r²SCAN run on BiIn4P2Sb in R3m finished: unit-cell volume (hexagonal axes) = 743.9 Å³, number of formula units Z = 3
r²SCAN+rVV10 run on HgCd2S3 in Cc finished: unit-cell volume (Z = 4) = 605.3 Å³
r²SCAN run on AgAu3Bi4Sr4 in P-43m finished: unit-cell volume (12 atoms) = 364.5 Å³
r²SCAN+rVV10 run on CrFO in Pmmn finished: unit-cell volume = 64.02 Å³, number of formula units Z = 2
r²SCAN run on Ba2Ag2S2Se in C2/m finished: unit-cell volume = 400.2 Å³, number of atoms in the cell = 14
rVV10 run on SSeTe2Ti2 in R3m finished: unit-cell volume (hexagonal axes, 18 atoms) = 445.1 Å³
PET-MAD-S 1.6 (machine-learned potential) run on SrCaAu2 in Fm-3m finished: unit-cell volume = 411.1 Å³, number of formula units Z = 4, volume per atom = 25.69 Å³
HSEsol run on PtSnZr in P-62m finished: unit-cell volume = 173.7 Å³, number of formula units Z = 3, volume per atom = 19.30 Å³